Simulation summary

1. AmVSiO5 [P-1, No. 2]: r2SCAN+U ΔE$_{hull}$ 0.0 meV per atom, D$_{calc}$ 7.01 g/cm^3, formation energy per atom including spin-orbit coupling -3.077 eV per atom
2. I41/a ZrGeO4(103) on P63/mmc BN(0001): r2SCAN+rVV10 work per unit area to separate the interface into two free surfaces 0.420 J m⁻², shortest distance across the interface 1.59 Å, interface dipole potential step ΔV -0.449 eV
3. Rb4NaPu3O8 [C2/m]: r2SCAN+U net spin moment 0.81 μB per atom
4. stannite-type Cu$_{2}$ZnSiTe$_{4}$: the study of doping limits (r2SCAN, against HSE06's band edges) n-type pinning energy below the CBM 0.66 eV, E$_{pin}$(p-type) − E$_{VBM}$ -0.11 eV
5. AgNCO [Cmcm], (100)-plane biaxial strain: +2%, cell clamped out of plane: HSE06+D3 (remark: doubtful: it relaxed to a cell whose proportions differ from the given one's by over 8%) softest optical mode frequency at q = 0 (negative if unstable) 20.67 1/cm
6. NaFe4Sb12 [Im-3]: r2SCAN meta-GGA highest zero-field quadrupole resonance frequency of the Sb nuclei 68.9 MHz
7. Sc$_{2}$HfN$_{3}$ [P$\bar{3}$m1]: Eliashberg theory (on r2SCAN's linear response, with PBEsol's spin-orbit correction) Sommerfeld coefficient γ (r2SCAN, SOC-corrected where applicable) 3.32 mJ/(mol K²), anisotropic Eliashberg T$_{c}$ (r2SCAN, with any spin-orbit correction) 0.3 K, electron-phonon coupling constant 0.35, isotropic Eliashberg T$_{c}$ (r2SCAN, SOC-corrected where applicable) 0.3 K, clean-limit λ$_{L}$ (r2SCAN, SOC-corrected where applicable) 43 nm, intrinsic coherence length ξ$_{0}$ (r²SCAN, SOC-corrected where applicable) 3440 nm
8. Nb12Sn3Te [Pmmm]: r2SCAN meta-GGA theoretical band gap with SOC 0.00 eV
9. AgAuS2 [C2/m]: r2SCAN+SOC (remark: doubtful: the gap is so narrow that the bands may be crossed or inverted) theoretical E$_{g}$^dir 1.071 eV
10. Tl2Ni2O7 [Fd-3m], temperature: 900, bands: hse06, carriers: electrons, doping: 19: AMSET without the carriers' screening of phonons (r2SCAN's bands fitted to HSE06's, with spin-orbit coupling) electrical conductivity at an electron concentration of 10¹⁹ cm⁻³ and 900 K (AMSET) 2 S/cm
11. KNa$_{2}$NpO$_{4}$ [Fmmm]: r2SCAN meta-GGA m$_{e}$* 28.00 mₑ
12. Pm-3m TbMg(110) on P63/mmc LiO(11-20): r2SCAN+rVV10 with HSE06 band edges (remark: this method failed a lab check: a barrier's change between two metals on one substrate; 4f levels left out) n-type SBH 0.621 eV, p-type SBH 3.74 eV